[r2SCAN meta-GGA] orthorhombic MnNi5Zn6 (space group Immm, No. 71): net magnetization = 0.30 T, DOS spin polarization at EF = -17 %
[r2SCAN+rVV10] tetragonal ordered Cd0.75Zn0.25Te (space group I-42m, No. 121), neutral Cd monovacancy, Wyckoff 4d, x = 0, y = 0.5, z = 0.25, cadmium-rich growth conditions: energy of formation = 2.70 eV
[r2SCAN meta-GGA] orthorhombic HoCo2Ga (space group Pmma, No. 51): enthalpy of formation = -0.37 eV per atom
[PET-MAD-S 1.6 (machine-learned potential)] Au6AgPd (space group Cmmm): incompressibility = 120 GPa
[SevenNet-l3i5 (machine-learned potential)] Rh2CoSb (space group I4/mmm): enthalpy of formation = -0.21 eV per atom
[WC] monoclinic ordered CaCuCrTe0.5S2.5 (space group Pm, No. 6): calculated E_gap = 0.20 eV
[r2SCAN meta-GGA] NaCl-type YBi: V/N = 31.6 A^3/atom
[r2SCAN+U] triclinic Mn3TiO6 (space group P1, No. 1): NV (300 K) = 1.7e+20 cm⁻³, ΔE to next VB (same spin) = 0.03 eV, energy separation between the spin-up and spin-down valence-band maxima = 2.08 eV
[r2SCAN meta-GGA] LaSCl (space group Pnma) (remark: without LO-TO splitting): highest-frequency Γ mode without LO–TO splitting = 266 cm^-1
[r2SCAN meta-GGA] BaPtCuGa5 (space group Imm2): enthalpy of formation = -0.49 eV per atom
[r2SCAN+SOC] monoclinic Sc3IrC4 (space group C2/m, No. 12), electrons in the conduction band (remark: The undoped crystal's own electrons and holes change the coefficient by 10 μV/K or more up to 10²¹ per cm³ at 300 K, up to 10²¹ at 600 K and up to 10²¹ at 900 K, and the second set's often at heavier doping and lower temperature too. Those values, of which some even have their sign reversed, hang on the overlap, and on giving electrons and holes the same relaxation time. r2SCAN can close a real gap): thermopower at 300 K for a doping level of 1e+18 cm⁻³ = 26 μV K⁻¹, thermopower at 300 K for a doping level of 1e+19 cm⁻³ = 25 μV K⁻¹, thermopower at 300 K for a doping level of 1e+20 cm⁻³ = 23 μV K⁻¹, thermopower at 300 K for a doping level of 1e+21 cm⁻³ = -21 μV K⁻¹
[r2SCAN+rVV10] monoclinic ZrTaSe4 (space group P2/m, No. 10): reflectivity (450 nm) = 26 %, reflectivity (550 nm) = 38 %, reflectivity (633 nm) = 43 %, reflectivity (650 nm) = 42 %
[r2SCAN shifted to the HSE06 gap] orthorhombic ordered Cs0.5K0.5C (space group Pnma, No. 62): refractive index along the a axis at 589 nm = 1.67, index of refraction for b-polarized light (589 nm) = 1.85, real part of the refractive index for E ∥ c at 589 nm = 1.67
[r2SCAN meta-GGA] tetragonal Ca5ZnGa2 (space group I4/mcm, No. 140): log-log slope of magnetic moment versus volume = 0.25, bulk modulus −V(∂P/∂V) = 30.1 GPa
[r2SCAN+rVV10 with HSE06 band edges] cubic K3Sb, Sr replacing K, Wyckoff position 8c at (0.25, 0.25, 0.25): (+1/0) CTL above the VBM = 1.46 eV, donor ionization energy (+1/0) = 0.01 eV
[PET-MAD-S 1.6 (machine-learned potential)] monoclinic ordered In0.125Ga0.375Al0.5As (space group C2, No. 5), under 3 GPa pressure: V/N = 22.6 A^3/atom